Calculated properties

compound  symmetry  case  method  result
Co5AlSi2  P4/mmm  double counting: fixed, bands: pbesol, kelvin: 600  PBEsol+DMFT at 600 K with a fixed double counting, paramagnetic  DMFT gap in the paramagnetic phase 0.0 eV; maximum persistent local moment μ_loc (one Cartesian component, paramagnetic DMFT) 1.50 μ_B; largest instantaneous local magnetic moment along one axis from DMFT 1.79 μ_B
VPdSe4  P-3m1  double counting: fixed, bands: r2scan, kelvin: 600  r2SCAN+DMFT at 600 K with a fixed double counting, paramagnetic  DMFT gap in the paramagnetic phase 0.0 eV; maximum persistent local moment μ_loc (one Cartesian component, paramagnetic DMFT) 1.07 μ_B; largest instantaneous local magnetic moment along one axis from DMFT 1.99 μ_B
CrMn4C3  Cmcm  double counting: fixed, bands: pbesol, kelvin: 600  PBEsol+DMFT at 600 K with a fixed double counting, paramagnetic  DMFT gap in the paramagnetic phase 0.0 eV; maximum persistent local moment μ_loc (one Cartesian component, paramagnetic DMFT) 2.33 μ_B; largest instantaneous local magnetic moment along one axis from DMFT 2.87 μ_B
ZrNbMn3Zn  P-3m1  double counting: fixed, bands: r2scan, kelvin: 600  r2SCAN+DMFT at 600 K with a fixed double counting, paramagnetic  DMFT gap in the paramagnetic phase 0.0 eV; maximum persistent local moment μ_loc (one Cartesian component, paramagnetic DMFT) 0.86 μ_B; largest instantaneous local magnetic moment along one axis from DMFT 2.28 μ_B
dichromium pentafluoride  C2/c  double counting: fixed, bands: r2scan, kelvin: 600  r2SCAN+DMFT at 600 K with a fixed double counting, paramagnetic  DMFT gap in the paramagnetic phase 2.48 eV; maximum persistent local moment μ_loc (one Cartesian component, paramagnetic DMFT) 3.93 μ_B; largest instantaneous local magnetic moment along one axis from DMFT 3.96 μ_B
VNbP  Pnma  -  r2SCAN+DMFT at 600 K with a fixed double counting, paramagnetic  DMFT gap in the paramagnetic phase 0.0 eV; DFT+DMFT mass enhancement factor 1.16; γ per formula unit (DMFT) 5.2 mJ/(mol K²); largest instantaneous local magnetic moment along one axis from DMFT 1.76 μ_B; maximum persistent local moment μ_loc (one Cartesian component, paramagnetic DMFT) 0.13 μ_B
IrTi3N  Imma  -  PBEsol+DMFT at 600 K with a fixed double counting, paramagnetic  DMFT gap in the paramagnetic phase 0.0 eV; DFT+DMFT mass enhancement factor 1.14; γ per formula unit (DMFT) 5.6 mJ/(mol K²); largest instantaneous local magnetic moment along one axis from DMFT 1.55 μ_B; maximum persistent local moment μ_loc (one Cartesian component, paramagnetic DMFT) 0.10 μ_B
Ti5Sb  P-62m  double counting: fixed, bands: r2scan, kelvin: 600  r2SCAN+DMFT at 600 K with a fixed double counting, paramagnetic  DMFT gap in the paramagnetic phase 0.0 eV; DFT+DMFT mass enhancement factor 1.20; γ per formula unit (DMFT) 20.9 mJ/(mol K²); DMFT persistent local moment 0.16 μ_B; instantaneous local moment (DFT+DMFT) 1.654 μ_B
CoCrP  Pnma  double counting: fixed, bands: r2scan, kelvin: 600  r2SCAN+DMFT at 600 K with a fixed double counting, paramagnetic  DMFT gap in the paramagnetic phase 0.0 eV; DMFT persistent local moment 1.80 μ_B; instantaneous local moment (DFT+DMFT) 2.62 μ_B
Ga4Co3Mn  I4/mmm  double counting: fixed, bands: pbesol, kelvin: 600  PBEsol+DMFT at 600 K with a fixed double counting, paramagnetic  DMFT gap in the paramagnetic phase 0.0 eV; DFT+DMFT mass enhancement factor 2.24; γ per formula unit (DMFT) 44.4 mJ/(mol K²); DMFT persistent local moment 1.50 μ_B; instantaneous local moment (DFT+DMFT) 2.39 μ_B
Nb5Fe3  P4/mmm  double counting: fixed, bands: pbesol, kelvin: 600  PBEsol+DMFT at 600 K with a fixed double counting, paramagnetic  DMFT gap in the paramagnetic phase 0.0 eV; DFT+DMFT mass enhancement factor 2.04; γ per formula unit (DMFT) 59.6 mJ/(mol K²); maximum persistent local moment μ_loc (one Cartesian component, paramagnetic DMFT) 1.14 μ_B; largest instantaneous local magnetic moment along one axis from DMFT 2.01 μ_B
Pd5Co  P4/mmm  double counting: fixed, bands: pbesol, kelvin: 600  PBEsol+DMFT at 600 K with a fixed double counting, paramagnetic  DMFT gap in the paramagnetic phase 0.0 eV; maximum persistent local moment μ_loc (one Cartesian component, paramagnetic DMFT) 1.89 μ_B; largest instantaneous local magnetic moment along one axis from DMFT 2.05 μ_B
Mn3Zr2Si  P6_3/mmc  double counting: fixed, bands: r2scan, kelvin: 600  r2SCAN+DMFT at 600 K with a fixed double counting, paramagnetic  DMFT gap in the paramagnetic phase 0.0 eV; maximum persistent local moment μ_loc (one Cartesian component, paramagnetic DMFT) 1.27 μ_B; largest instantaneous local magnetic moment along one axis from DMFT 2.40 μ_B
Fe2MnTi3N  Fd-3m  double counting: fixed, bands: pbesol, kelvin: 600  PBEsol+DMFT at 600 K with a fixed double counting, paramagnetic  DMFT gap in the paramagnetic phase 0.0 eV; DFT+DMFT mass enhancement factor 1.80; γ per formula unit (DMFT) 50.1 mJ/(mol K²); maximum persistent local moment μ_loc (one Cartesian component, paramagnetic DMFT) 1.10 μ_B; largest instantaneous local magnetic moment along one axis from DMFT 2.29 μ_B